Computed values

At the r²SCAN level, Ce3B2N4 in Immm shows an unscreened Drude ħω_p of 1.31 eV, a smallest principal Drude plasma energy ħω_p of 0.77 eV, a lowest plasmon energy of 13.73 eV, a solar absorptance of an opaque sample of 60 %, a T_lum (film thickness 10 nm) of 41 % and a width of the hyperbolic frequency range of 0.00 eV.
At the r²SCAN with spin–orbit coupling level, holes in forsterite (Mg2SiO4) in Pnma shows a Seebeck coefficient S at T = 300 K and doping concentration 1e+18 cm⁻³ of 616 uV/K, a Seebeck coefficient S at T = 300 K and doping concentration 1e+19 cm⁻³ of 418 uV/K, a Seebeck coefficient S at T = 300 K and doping concentration 1e+20 cm⁻³ of 227 uV/K and a Seebeck coefficient S at T = 300 K and doping concentration 1e+21 cm⁻³ of 77 uV/K.